We ran GGA-PBE on Ti2RuSn (Fm-3m, cubic) and found that its unit cell volume (Z = 4) is 270.7 Å³ and its volume per atom is 16.92 Å³.

When LiCd2BrCl4 (R3m) is calculated with HSE06+D3, the unit cell volume (hexagonal axes, Z = 3) is 577.0 Å³.

When CO2 (R-3c, rhombohedral) is calculated with r²SCAN+rVV10, the unit cell volume (hexagonal axes) is 968.5 Å³ and the number of formula units Z is 24.

When ScTc (Pm-3m, cubic) is calculated with r²SCAN, the unit cell volume is 34.28 Å³ and the number of atoms in the cell is 2.

We ran GGA-PBE on Ti2CN (R-3m, rhombohedral) and found that its unit cell volume (hexagonal axes, Z = 3) is 118.5 Å³.

We ran HSE on WCoNiCu (Pmmm, orthorhombic) and found that its unit cell volume is 47.59 Å³ and its number of formula units Z is 1.

We ran rev-vdW-DF2 on GeZnSSe (P-6m2) and found that its unit cell volume is 213.3 Å³ and its number of formula units Z is 2.

We ran GGA-PBEsol on InGaPSb (R3m, rhombohedral) and found that its unit cell volume (hexagonal axes, 12 atoms) is 324.7 Å³.

When V2CuAl (P3m1, trigonal) is calculated with GGA-PBE, the unit cell volume (4 atoms) is 54.56 Å³.

We ran r²SCAN on PdGa2 (Fm-3m, cubic) and found that its unit cell volume (Z = 4) is 207.8 Å³ and its volume per atom is 17.32 Å³.

When Ta2NbPd6Al3 (Cmmm, orthorhombic) is calculated with r²SCAN, the unit cell volume (24 atoms) is 361.7 Å³ and the volume per atom is 15.07 Å³.

When Ga4As3N (P-43m) is calculated with GGA-PBE, the unit cell volume is 161.6 Å³, the number of formula units Z is 1 and the volume per atom is 20.20 Å³.

We ran rSCAN on hexagonal TaB2 and found that its unit cell volume is 27.38 Å³ and its number of atoms in the cell is 3.

We ran PET-OMAD-S (machine-learned potential) on GaSe (I4/mcm, tetragonal) and found that its unit cell volume is 356.3 Å³ and its number of atoms in the cell is 16.

When NaBO2 (Cc) is calculated with r²SCAN, the unit cell volume is 205.7 Å³ and the number of formula units Z is 4.

We ran r²SCAN on Ti3Sb (I4/mcm, tetragonal) and found that its unit cell volume is 582.1 Å³ and its number of atoms in the cell is 32.

When Ti2Sn (P-62m) is calculated with r²SCAN, the unit cell volume (Z = 2) is 111.7 Å³.

We ran r²SCAN on Ni12CuGe3 (P4/mmm, tetragonal) and found that its unit cell volume (Z = 1) is 175.5 Å³.

When ZrVGe2 (Cmcm, orthorhombic) is calculated with r²SCAN, the unit cell volume (Z = 12) is 810.2 Å³.

When CsAgTe (I4/mmm) is calculated with r²SCAN, the unit cell volume (Z = 8) is 1278 Å³.

When HfW2TaSi4 (Pm, monoclinic) is calculated with r²SCAN, the unit cell volume (16 atoms) is 241.2 Å³.

We ran GGA-PBEsol on Ni2AlSi3 (C2221, orthorhombic) and found that its unit cell volume is 308.8 Å³ and its number of atoms in the cell is 24.

We ran SG4 on Cu2GaAlSe4 (Aem2, orthorhombic) and found that its unit cell volume is 686.3 Å³ and its number of formula units Z is 4.

We ran r²SCAN on KPtF6 (R-3m, rhombohedral) and found that its unit cell volume (hexagonal axes) is 351.7 Å³ and its number of atoms in the cell is 24.

We ran r²SCAN on MgBe35(CN2)36 (I-42m, tetragonal) and found that its unit cell volume is 2756 Å³ and its number of atoms in the cell is 288.

We ran r²SCAN on Zr6N5 (C2/m, monoclinic) and found that its unit cell volume (22 atoms) is 290.6 Å³.

We ran r²SCAN on La2IrZn2 (C2/m, monoclinic) and found that its unit cell volume is 475.8 Å³ and its number of atoms in the cell is 20.

We ran r²SCAN+rVV10 on K5NaO2Se (P4/mmm) and found that its unit cell volume is 260.9 Å³ and its number of atoms in the cell is 9.

When Li4ScIn3Te8 (C2/m) is calculated with r²SCAN, the unit cell volume (32 atoms) is 867.3 Å³ and the volume per atom is 27.10 Å³.

We ran rigid-ion Morse (force field) on BaSr2Ti3O9 (Cmmm) and found that its unit cell volume (30 atoms) is 369.7 Å³.

We ran r²SCAN+SOC on HfTi3Pd2 (P4mm, tetragonal) and found that its unit cell volume is 100.6 Å³ and its number of formula units Z is 1.

When Ti2RuNiSb2 (I-42d, tetragonal) is calculated with GGA-PBEsol, the unit cell volume is 426.8 Å³, the number of formula units Z is 4 and the volume per atom is 17.78 Å³.